First-principles data

When GeSe2 [#122] ((110)-plane biaxial strain: -3%) is calculated with r2SCAN meta-GGA, the strain normal to the (110) plane is 3.253 %.